First-principles data

r²SCAN+rVV10 with HSE06 band edges predicts that a rhombohedral Bi(0001)/orthorhombic RuGa2(001) Schottky contact (remark: this method failed a lab check: a barrier's change between two metals on one substrate) has an electron Schottky barrier of 0.851 eV and a hole Schottky barrier of -0.262 eV.
r²SCAN+rVV10 with HSE06 band edges predicts that a TaC(100) contact to GeS monolayer (remark: this method failed a lab check: a barrier's change between two contacts, against spectra) has an electron Schottky barrier of 0.514 eV and a hole Schottky barrier of 1.886 eV.